Crystal & Symmetry & System & Theory & Remark & Result \\
\hline
Cu3InTiTe4 & P21/m & Vac_Ti defect, growth conditions giving the lowest defect formation energy & r2SCAN+rVV10 with HSE06 band edges & further charges may be stable; By its imaginary polar vibration the perfect crystal would distort at 0 K, and these numbers are for the undistorted form & ΔHf (EF = E_VBM + Eg/2) 1.26 eV \\
MgCo2Sn4 & R-3m & - & DFT-r2SCAN & - & Vzz(Mg) -2.63 ×10²¹ V/m²; Mg-site field-gradient asymmetry parameter 0.00; unsigned quadrupole coupling constant (QCC) of Mg 12.7 MHz; highest-frequency Mg NQR line 3.80 MHz; Vzz(Co) 1.75 ×10²¹ V/m²; Co-site field-gradient asymmetry parameter 0.00 \\
rock-salt magnesium selenide & Fm-3m & (100) facet & HSE06, as a correction to r2SCAN+rVV10 & - & surface HSE06 ionisation potential (IP) 5.66 eV; surface hybrid-functional (HSE06) electron affinity at the most stable facet 2.89 eV \\
RbVO2(SO4)·3H2O & P21 & - & DFT-r2SCAN & signs depend on the cell's orientation & piezoelectric modulus d34 -5.0 pC/N; piezoelectric modulus d36 7.3 pC/N \\
tungsten dioxide & Fm-3m & - & r2SCAN+U & - & K0 306 GPa \\
SrCuO2 & Cmcm & F substituting for O (3-fold site), 1 in 16 & SevenNet-0 (machine-learned potential) & - & substitution energy -0.89 eV \\
Cs2AgRhCl6 & Fm-3m & - & DFT-PBEsol & - & wavenumber of the lowest-lying optical phonon at the Brillouin zone centre (negative if imaginary) 53.09 cm⁻¹ \\
ordered ZrSe1.5S0.5 & Pmn21 & - & r2SCAN and r2SCAN+rVV10 & signs depend on the cell's orientation & electronic contribution to the Pockels coefficient r42 0.72 pm/V; electronic contribution to the Pockels coefficient r33 -3.47 pm/V; electronic contribution to the Pockels coefficient r51 0.64 pm/V; electronic contribution to the Pockels coefficient r23 0.34 pm/V; electronic contribution to the Pockels coefficient r13 0.30 pm/V \\
Zr3N & R-3c & - & the RPA on the bulk modulus (on r2SCAN's orbitals) & - & random phase approximation (RPA) bulk modulus B 143 GPa \\
GaAlSe3 & Cc & holes & HSE06+SOC & - & maximum power factor divided by relaxation time at room temperature 12 ×10¹⁰ W/(m K² s); maximum power factor divided by relaxation time at 600 K 23 ×10¹⁰ W/(m K² s); maximum power factor divided by relaxation time at 900 K 30 ×10¹⁰ W/(m K² s) \\
V2AlC & P63/mmc & on the lattice of Ta2AlC & DFT (LDA) & - & electronic DOS in a window of about ±0.2 eV centered on the Fermi energy 0.736 states/eV per atom \\
Tl3LaY2Se6 & C2/m & - & r2SCAN+rVV10 & - & calculated lowest direct bandgap including spin-orbit interaction 1.81 eV \\
ReAl6 & Cmcm & (110) surface, ending in Al over 2 Al & DFT-r2SCAN & - & tensile surface stress τ averaged over in-plane directions 1.4 N/m \\
perovskite CaCrO3 & - & - & r2SCAN+U & - & magnetization M 0.00 μ_B/atom \\
RbSbBrF3 & P-1 & n-type conduction & r2SCAN+SOC & - & S at carrier concentration 1e+18 cm⁻³ and T = 300 K -506 μV K⁻¹; S at carrier concentration 1e+19 cm⁻³ and T = 300 K -310 μV K⁻¹; S at carrier concentration 1e+20 cm⁻³ and T = 300 K -137 μV K⁻¹; S at carrier concentration 1e+21 cm⁻³ and T = 300 K -54 μV K⁻¹ \\
Ni2VTeSe2 & P21/m & - & r2SCAN+rVV10 & - & mean Bader atomic volume of nickel 12.1 Å^3; mean Bader atomic volume of vanadium 10.0 Å^3; mean Bader atomic volume of tellurium 30.7 Å^3; mean Bader atomic volume of selenium 26.1 Å^3 \\
Co6NiRh & P-6m2 & - & DFT-r2SCAN & metallic, and in good metals electrons carry most of the heat & Pugh's ratio B/G 2.57; longitudinal sound velocity vL 6.01 km/s; S-wave velocity VS 3.04 km/s; Debye sound velocity vD 3.41 km/s; Debye temperature (ΘD) 454 K; amorphous limit of the lattice thermal conductivity 1.3 W/(m K) \\
BaPtAs & P213 & electrons & HSE06+SOC & - & S at carrier concentration 1e+18 cm⁻³ and T = 300 K 21 μV K⁻¹; S at carrier concentration 1e+19 cm⁻³ and T = 300 K 21 μV K⁻¹; S at carrier concentration 1e+20 cm⁻³ and T = 300 K 17 μV K⁻¹; S at carrier concentration 1e+21 cm⁻³ and T = 300 K -29 μV K⁻¹ \\
Ca3Al2Hf2SiO12 & I41/acd & site: Ca2 & r2SCAN+U ΔSCF, scaled to measurement & - & est. first 4f-to-5d transition energy of Ce(III) in absorption 2.97 eV \\
CsGe3TaO9 & P-6c2 & - & DFT-r2SCAN & - & E above hull 0.0 meV atom⁻¹; crystal binding energy relative to isolated atoms 5.49 eV/atom; crystallographic density Dx 4.94 g/cm³; DFT+SOC formation energy -2.217 eV/atom \\
orthorhombic MgB4(100)/rhombohedral ZnTiO3(0001) interface & - & - & r2SCAN+rVV10 & - & ideal work of separation (W_sep) 1.29 J m⁻²; shortest distance across the interface 2.03 Å \\
LiMgAuSn & F-43m & - & HSE06+SOC & - & undoped Seebeck coefficient at room temperature in the density-of-states scattering model 4 μV K⁻¹; undoped Seebeck coefficient at 600 K in the density-of-states scattering model 9 μV K⁻¹; undoped Seebeck coefficient at 900 K in the density-of-states scattering model 15 μV K⁻¹ \\
Ta2Ir & I4/mmm & - & DFT-HSE06 & - & electronic DOS in a window of about ±0.2 eV centered on the Fermi energy 0.723 states/eV per atom; average Fermi velocity 4.717 10⁵ m/s \\
In2GaN3 & P31m & neutral In_Ga defect, simulation box of 36 atoms & DFT-r2SCAN & - & average outward relaxation of the first-neighbor shell around the defect 0.159 Å; max. displacement of host atoms 0.162 Å \\